First-principles data

## trigonal Ag2Se2Sr (P-3m1)
PET-OMAD-S (machine-learned potential) results
E_f: -0.86 eV/atom

## BaMg4Pb2Si (P4/mmm)
GGA-PBEsol results
E_f: -0.27 eV/atom

## rhombohedral Po2Sb2Se (R-3m)
r²SCAN+D4 results
E_f: -0.14 eV/atom

## tetragonal Ge3Nb2 (I4/mmm)
LDA results
E_f: -0.27 eV/atom

## tetragonal Br2Cl4Cs2Mn (I4/mmm)
LDA results
remark: doubtful: it includes the strain energy of another functional's geometry
E_f: -1.60 eV/atom

## W2Nb2Te5Se3 (Pm)
HSE06 results
remark: doubtful: it includes the strain energy of another functional's geometry
E_f: -0.47 eV/atom

## tetragonal Fe2IrZn (P4/mmm)
GGA-PBEsol results
E_f: -0.02 eV/atom

## trigonal CNbTi (P-3m1), SL with (m, n) = (2, 2)
HSE06 results
E_f: -0.70 eV/atom